Simulation summary

We ran r2SCAN+rVV10 on Ba6As3S (space group P2_1/c, No. 14) and found that its minimum Ba–S interatomic distance is 3.09 Å and its minimum Ba–As interatomic distance is 3.15 Å.

We ran r2SCAN+rVV10 on Sr4Pd (space group Cmmm, No. 65) and found that its V/N is 45.4 Å³ per atom.

When LaPdZn3 (space group Cmcm, No. 63) is calculated with DFT (r2SCAN), the Re(ε) at 633 nm is -11 and the Im(ε) at 633 nm is 20.

We ran DFT (r2SCAN) on Nb3Rh (space group Pm-3n, No. 223) and found that its niobium 4d density of states at the Fermi energy per eV per niobium atom is 0.55 and its rhodium 4d density of states at the Fermi energy per eV per rhodium atom is 0.39.

We ran DFT (r2SCAN) on LaIr2Sb2 (space group P4/nmm, No. 129) and found that its lanthanum 5d density of states at the Fermi energy per eV per lanthanum atom is 0.81, its lanthanum 4f density of states at the Fermi energy per eV per lanthanum atom is 0.13, its iridium 5d density of states at the Fermi energy per eV per iridium atom is 0.51, its antimony 5s density of states at the Fermi energy per eV per antimony atom is 0.054 and its antimony 5p density of states at the Fermi energy per eV per antimony atom is 0.29.

We ran DFT (r2SCAN) on ZrTi2Ru3 (space group P4/mmm, No. 123) and found that its V/N is 15.4 Å³ per atom.

When PdPtAg2 (space group R-3m, No. 166) is calculated with DFT (r2SCAN), the ρ is 13.39 g/cc, the formation energy with respect to competing phases is 1 meV per atom and the DOS at EF is 0.42 per eV per atom.

When BeZnPbTe3 (space group Cc) is calculated with DFT-PBEsol, the calculated band-gap energy is 0.97 eV.